Computed values

Formula, Symmetry, System, Theory, Result
tetragonal Al3NiPt2, #115, "Hg on the Al site (HgAl) (site 1 of 3), sublattice concentration 1/12", OFR2, density of states within about 0.4 eV of the Fermi energy 0.518 states/eV per atom
Ag2CdSe4, I41/a, -, DFT (PBEsol), density of states within about 0.4 eV of the Fermi energy 0.361 states/eV per atom; isotropic shear modulus μ (Hill approximation) 12.16 GPa; VRH-averaged elastic modulus E 34.03 GPa; C11 70.72 GPa; C12 34.95 GPa; C13 60.29 GPa